Crystal & Space group & Functional & Result \\
\hline
cubic Ba₂GaNbO₆ & Fm3̄m, No. 225 & GGA-PBEsol & unit cell volume 517.1 Å³; number of formula units Z 4 \\
rhombohedral VMn₃Se₆ & R3̄, No. 148 & r²SCAN & unit cell volume (hexagonal axes, 30 atoms) 627.7 Å³ \\
trigonal ordered InP₀.₃₇₅As₀.₂₅Sb₀.₃₇₅ & P3m1, No. 156 & PET-MAD-S 1.6 (machine-learned potential) & unit cell volume (16 atoms) 474.5 Å³; volume per atom 29.66 Å³ \\
Ti5Ge3Se & P63/mcm & r²SCAN & unit cell volume (Z = 2) 288.3 Å³ \\
L10 AuCu & - & GGA-PBEsol & unit cell volume 28.49 Å³; number of formula units Z 1 \\
orthorhombic KAl₂Ge₂ & Pnma, No. 62 & r²SCAN & unit cell volume (Z = 4) 473.0 Å³ \\
Mg2SnSiP4 & I-4 & GGA-PBEsol & unit cell volume 363.6 Å³; number of formula units Z 2; volume per atom 22.73 Å³ \\
tetragonal Cs₂TaOBrF₄ & I4mm, No. 107 & OFR2 & unit cell volume 429.7 Å³; number of atoms in the cell 18 \\
cubic TeSe₂ & Pa3̄, No. 205 & HSE06+D3(BJ) & unit cell volume (Z = 4) 303.4 Å³ \\
tetragonal ordered Zr₀.₇₅Hf₀.₂₅O₂ & P4̄m2, No. 115 & MACE-MPA-0 (machine-learned potential) & unit cell volume (12 atoms) 139.8 Å³ \\
monoclinic Mg₃YScCo₂ & C2/m, No. 12 & SevenNet-l3i5 (machine-learned potential) & unit cell volume 580.0 Å³; number of formula units Z 4 \\
cubic Ta₃Nb & Fm3̄m, No. 225 & r²SCAN & unit cell volume 288.8 Å³; number of formula units Z 4 \\